DFT results

Crystal	Space group	Case	Method	Remark	Result
Y3TaO7	Cmcm, orthorhombic	hole transport	HSE06 + SOC	-	Seebeck coefficient S at T = 600 K and doping concentration 1e+18 cm⁻³ 674 uV/K; Seebeck coefficient S at T = 600 K and doping concentration 1e+19 cm⁻³ 476 uV/K; Seebeck coefficient S at T = 600 K and doping concentration 1e+20 cm⁻³ 282 uV/K; Seebeck coefficient S at T = 600 K and doping concentration 1e+21 cm⁻³ 121 uV/K
Ca2PtZn4Ga3	P-4m2, tetragonal	-	r²SCAN	-	imaginary part of the interband dielectric function at 3 eV 9.0; imaginary part of the interband dielectric function at 5 eV 6.0
Ca2Pd	P31m, trigonal	Zn incorporated on the Pd sublattice (site 2 of 2), 1 in 9	MACE-MPA-0 (machine-learned potential)	-	substitutional energy 1.13 eV
YMg2Ni9(01-12) surface	R-3m, rhombohedral	terminated by 3 Ni over Mg	r²SCAN	-	outward relaxation of surface Ni atoms relative to the slab center -0.08 Å
Sr2NiF7	P21/c, monoclinic	-	r2SCAN+U shifted to the HSE06 gap	-	refractive index in the long-wavelength limit 1.57; high-frequency relative permittivity 2.46; real part of the complex refractive index at 589 nm 1.59; Δn (long-wavelength limit) 0.046; double refraction for 589 nm light 0.049; Abbe number (ν_d) 32
RbTl3In2Br6	C2/m, monoclinic	-	r2SCAN+rVV10	-	energy above the convex hull 50 meV/atom; cohesive energy E_c 2.85 eV per atom; crystal density 5.36 g cm⁻³; formation energy with SOC -0.965 eV per atom
Mg2Ir5CuB2	P4/mbm	-	r²SCAN	-	size of the Cu NMR quadrupolar coupling C_Q 6.76 MHz; frequency of the uppermost Cu NQR line 3.38 MHz; V_zz(B) 0.49 ×10²¹ V/m²; size of the B NMR quadrupolar coupling C_Q 0.480 MHz; frequency of the uppermost B NQR line 0.240 MHz
ThOTe(001)/ZnP2(001) interface	-	-	r2SCAN+rVV10 with HSE06 band edges	-	valence band step from ZnP2 to ThOTe -0.06 eV; conduction band step from ZnP2 to ThOTe -1.65 eV
MgPt2Al	I4/mmm, tetragonal	on the lattice of MgPt2In	MACE-MPA-0 (machine-learned potential)	-	frequency of the lowest Γ-point optical mode (negative values denote imaginary frequencies) 35.75 1/cm
CoIr	I41/amd, tetragonal	-	r²SCAN	-	average Bader volume of Co 9.7 Å^3; average Bader volume of Ir 15.6 Å^3
Co2S3	R-3c, rhombohedral	on the lattice of Mn2S3	GGA-PBEsol	-	mean nearest-neighbour (NN) spacing 2.250 Å; Co-site bond length averaged over the 6 nearest neighbours 2.278 Å
Zn2Hg4Se5Te	P3m1	+3% biaxial strain in the (10-10) plane	HISS	-	volume per atom 28.5 A^3/atom
V5W3O20	P-1	-	HSE	-	calculated smallest direct band-gap energy E_g,dir 1.89 eV; calculated band gap including spin-orbit coupling 1.84 eV
TlCuThSe3	Cmcm, orthorhombic	missing Tl atom, in the growth that favours it most	r2SCAN+rVV10 with HSE06 band edges	-	E_form at the VBM (q = 0) 1.29 eV; E_form at the VBM (q = -1) 1.32 eV
Cs2TeO2F4	C2/m, monoclinic	-	r²SCAN	-	V_zz(O) 18.0 ×10²¹ V/m²; asymmetry parameter of the electric field gradient at O 0.00; size of the O NMR quadrupolar coupling C_Q 11.1 MHz; frequency of the uppermost O NQR line 3.34 MHz; V_zz(F) 14.2 ×10²¹ V/m²; asymmetry parameter of the electric field gradient at F 0.21
a-SiO2-P2O5-Al2O3 (molar ratio 74.2:17:8.8)	-	-	r2SCAN+rVV10	a learned potential made the glass	specific heat capacity in the harmonic approximation at 500 K 0.966 J g⁻¹ K⁻¹; specific heat capacity in the harmonic approximation at 600 K 1.03 J g⁻¹ K⁻¹
BiTiRuO6	P312, trigonal	-	r²SCAN	-	V_zz(O) 5.97 ×10²¹ V/m²; asymmetry parameter of the electric field gradient at O 0.57; size of the O NMR quadrupolar coupling C_Q 3.69 MHz; frequency of the uppermost O NQR line 1.05 MHz
Hf2Zn	I4/mmm, tetragonal	-	r²SCAN	-	√⟨u²⟩ per Cartesian component for Hf at 0 K 0.031 Å; √⟨u²⟩ per Cartesian component for Zn at 0 K 0.046 Å
Im-3m Mo(110) on F-43m BN(110)	-	-	r2SCAN+rVV10	-	minimum atom–atom distance between film and substrate 2.10 Å; dipole-induced potential shift at the interface -0.393 eV
BaSr2O3	Immm, orthorhombic	missing Ba atom, in the growth that favours it most	r2SCAN with HSE06 band edges	-	E_form at the VBM (q = +1) 3.06 eV; E_form at the VBM (q = -1) 3.27 eV; E_form at the VBM (q = -2) 4.22 eV
RhIn6Ge2	P-62m, hexagonal	-	r²SCAN	-	lightness (L*) 88; a* value 0.00; b* -1; C* (CIELAB color) 1
NaAlSn2F8	P-1	-	HSE	-	calculated smallest direct band-gap energy E_g,dir 5.38 eV; calculated band gap including spin-orbit coupling 5.35 eV; calculated smallest same-k valence-to-conduction gap with SOC 5.36 eV
MgCd2ZnTe4	I-4, tetragonal	free carriers (electrons)	HSE06 + SOC	-	Seebeck coefficient S at T = 900 K and doping concentration 1e+18 cm⁻³ -384 uV/K; Seebeck coefficient S at T = 900 K and doping concentration 1e+19 cm⁻³ -198 uV/K; Seebeck coefficient S at T = 900 K and doping concentration 1e+20 cm⁻³ -85 uV/K
half-Heusler LiCaP	-	-	r²SCAN	-	volume per atom 22.8 A^3/atom
ordered crystalline InGaZnO4	-	K_i migration, q=+1	r²SCAN	r2SCAN's barrier changed by -0.36 eV from the smaller supercell to the larger, so it may not be converged in the cell's size; In r2SCAN a form with the displaced host atom further from the guest, or the host further rearranged, lies up to 0.2 eV below the lowest compact form	energy barrier for migration along [0 1 0] 1.03 eV; two-dimensional migration barrier ΔE_m in the (0 0 1) plane (upper limit) 1.57 eV; 3D migration energy E_m (upper bound) 2.23 eV
Sr2GdMoO6	P21/c, monoclinic	-	r2SCAN+U	-	slope of ω(P) for the highest-energy phonon 5.4 cm-1/GPa; mode Grüneisen parameter of the highest-frequency phonon 1.00; lowest Grüneisen parameter among modes from 50 cm-1 upward 0.32; B 142 GPa
NbRhPdAu	I-4m2, tetragonal	-	r²SCAN	-	reflectance at a wavelength of 450 nm 58 %; reflectance at a wavelength of 550 nm 54 %; reflectance at a wavelength of 633 nm 59 %; reflectance at a wavelength of 650 nm 60 %
V2Mn3Ge	Cmmm	-	r2SCAN+DMFT at 600 K with a fixed double counting	-	smaller of the magnetic-ion shares of the valence and conduction band edge states in DMFT, taken as 0 when no gap exists or a wide band sets it 0.00 %
TlCd4O5	I4/m, tetragonal	-	GGA-PBEsol	-	crystal density 9.05 g cm⁻³; energy above the lowest-energy combination of other phases 33 meV/atom; density of states at the Fermi level 0.08 per eV per atom
Sr2P2O7	C2/m, monoclinic	-	HSE06+BSE	-	binding energy of the lowest Q = 0 exciton 0.990 eV; lowest bright exciton energy 6.006 eV; RI at 589 nm (incl. excitons) 1.709
MgIrAl2	Cmcm	-	r²SCAN	-	volume-normalized absorption cross section of a small nanosphere in water (400–700 nm) 21 μm²/μm³; volume-normalized absorption cross section of a small nanosphere in water (700–1350 nm) 4.4 μm²/μm³
AlIn3P3Sb	Pm, monoclinic	+1.2% uniaxial strain along [100]	PET-MAD-S 1.6 (machine-learned potential)	-	frequency of the lowest Γ-point optical mode (negative values denote imaginary frequencies) 50.21 1/cm